Computed values

## TaS2 (tantalum(IV) sulfide) in P3m1, trigonal
r²SCAN+rVV10 results
net moment per formula unit: 0.00 μB

## Ca2YH2F5 in P3m1, trigonal
r2SCAN results
net moment per formula unit: 0.00 μB

## TiWTc2 in Fm-3m, cubic
r2SCAN results
net moment per formula unit: 0.00 μB

## VZnGa2 in P4/mmm, tetragonal
PBEsol results
remark: another spin order may be lower
net moment per formula unit: 0.52 μB